First-principles data

HSE06 hybrid DFT predicts that Ti2TeS6 (C2/m) has a theoretical least direct gap of 0.92 eV, a theoretical band gap with spin-orbit coupling of 0.65 eV and a theoretical least direct gap with spin-orbit coupling of 0.91 eV.
r2SCAN meta-GGA gives Ca2Cu2Zn (C2/c, monoclinic) an elastic constant (C44) of 20.5 GPa, an elastic constant (C55) of 33.8 GPa, an elastic constant (C66) of 15.2 GPa, an elastic constant (C15) of -8.1 GPa, an elastic constant (C25) of 3.5 GPa and an elastic constant (C35) of -5.2 GPa.
r2SCAN+rVV10 predicts that As2O3 (P42/n) has an exfoliation energy of 12.8 meV/Å², an exfoliation energy of 61 meV/atom, an exfoliation energy without relaxing the layer of 18.7 meV/Å², a layer ionisation energy of 6.65 eV and a layer electron affinity of 2.24 eV.
r2SCAN+U predicts that Lu2NiO5 (Pnma, orthorhombic) has a magnetic moment of 0.00 μB per atom.
HSE06 hybrid DFT predicts that Pu2ONBr (C2/m, monoclinic) has a theoretical band gap of 1.56 eV.
r2SCAN meta-GGA gives YbFeSiO5 (P-1, triclinic) a volume of 11.0 Å³ per atom.
r2SCAN with HSE06 band edges predicts that a N-for-O substitution in Zr3GeO8 (I-42m, tetragonal) (on the 8i (0.21, 0.21, 0.41) site) (remark: further charges may be stable) has a zero phonon line (electron capture at charge 0) of 3.94 eV, a relaxation energy (electron capture at charge 0) of 1.33 eV, a mean phonon energy (electron capture at charge 0) of 52 meV, a lower bound on the Huang Rhys factor (electron capture at charge 0) of 25.9 and an emission peak if radiative (electron capture at charge 0) of 2.61 eV.
r2SCAN meta-GGA predicts that Ta4N5 (I4/m, tetragonal) has a rms displacement at 298 K (Ta, c) of 0.057 Å, a rms displacement at 298 K (Ta, perpendicular to c) of 0.053 Å, a rms displacement at 298 K (N, c) of 0.060 Å and a rms displacement at 298 K (N, perpendicular to c) of 0.061 Å.
HSE06 hybrid DFT predicts that CaRhAl4Si2 (P4/mmm) (remark: doubtful: it includes the strain energy of another functional's geometry) has a formation energy of -0.61 eV per atom.
HSE06 hybrid DFT predicts that sodium triniobate (NaNb3O8) (Ia-3, cubic) has an electronic permittivity of 5.60, a lowest optical vibration at Γ of -107 cm⁻¹ and a highest vibration at Γ, with the longitudinal shift of 840 cm⁻¹.
r2SCAN meta-GGA predicts that YPt2Ge (Pnma, orthorhombic) has an interband ε2 (3 eV) of 13 and an interband ε2 (5 eV) of 8.6.
r2SCAN meta-GGA predicts that PbHoCuSe3 (Pnma, orthorhombic) has a rms displacement at 298 K (Cu, a) of 0.119 Å, a rms displacement at 298 K (Cu, b) of 0.134 Å, a rms displacement at 298 K (Cu, c) of 0.137 Å, a rms displacement at 298 K (Se, a) of 0.102 Å, a rms displacement at 298 K (Se, b) of 0.095 Å and a rms displacement at 298 K (Se, c) of 0.101 Å.
r2SCAN meta-GGA predicts that Ti5Si2Bi2 (Cmce, orthorhombic) has a field gradient Vzz (Si) of 1.62 ×10²¹ V/m², a field gradient's asymmetry (Si) of 0.60, a field gradient Vzz (Bi) of 23.4 ×10²¹ V/m², a field gradient's asymmetry (Bi) of 0.68, a quadrupole coupling size (Bi) of 239 MHz and a highest NQR line (Bi) of 38.3 MHz.
r2SCAN with HSE06 band edges predicts that a F-for-O substitution in ε-bismuth sesquioxide (Pccn, orthorhombic) (growth environment most conducive to this defect, lattice site 4c (0.25, 0.25, 0.49)) has a formation energy with Fermi level at valence band top (charge +1) of -1.97 eV and a formation energy with Fermi level at valence band top (charge -1) of 4.24 eV.
r2SCAN meta-GGA gives LiNbO3 (R3m) an energy above hull of 102 meV/atom, a cohesive energy of 6.00 eV/atom and a density of 3.95 g/cm³. In experiments on LiNbO3 (trigonal, R3c), the density is 4.65 g/cm³.
r2SCAN meta-GGA gives the (100) surface of BaNd2PtO5 (P4/mbm) (ending in Nd over 2 O) (remark: 4f levels left out) an empty surface states below conduction bottom of 0.72 eV and a tensile surface stress averaged over directions of 0.4 N/m.
r2SCAN shifted to the HSE06 gap predicts that Ba3ScAl2O8 (C2/m, monoclinic) has a theoretical onset above band gap of 0.21 eV, an onset of direct absorption at 10 per μm of 2.43 eV, a direct absorption at 589 nm of 0.00 per μm and an efficiency of an ideal solar cell 0.5 μm thick by direct absorption of 14.1 %.
r2SCAN meta-GGA gives Y3Ni2Ge4 (C2/m) an electrons per atom (filled shells, Ge 4p) of 3.0 and a band centre from the Fermi level (filled shells, Ge 4p) of -3.05 eV.
HSE06 hybrid DFT gives Ag2MnInSe4 (I-4, tetragonal) a theoretical gap of one spin of 2.30 eV.
r2SCAN+rVV10 with HSE06 band edges gives a Hg vacancy in HgCd2Te3 (Cmc2_1, orthorhombic) (under the most favorable growth conditions for the defect) a formation energy with Fermi level at valence band top (charge +3) of 2.10 eV, a formation energy with Fermi level at valence band top (charge +2) of 1.77 eV, a formation energy with Fermi level at valence band top (charge +1) of 2.50 eV, a formation energy with Fermi level at valence band top (charge 0) of 1.73 eV, a formation energy with Fermi level at valence band top (charge -1) of 1.93 eV and a formation energy with Fermi level at valence band top (charge -2) of 2.16 eV.
r2SCAN meta-GGA predicts that NaAgAs2O6 (C2/c) has an energy above hull of 18 meV/atom, a cohesive energy of 3.97 eV/atom and a density of 4.57 g/cm³.
r2SCAN+U gives scheelite ErCrO4 a mean phonon frequency (Er) of 128 cm-1, a mean phonon frequency (Cr) of 381 cm-1 and a mean phonon frequency (O) of 445 cm-1.
PET-OMat-S (machine-learned potential) predicts that BaMg2Ag2Ga2 (R-3m, rhombohedral) has a formation energy of -0.29 eV per atom.
r2SCAN meta-GGA predicts that La4AuIn (P2_1/m, monoclinic) has a volume of 31.7 Å³ per atom.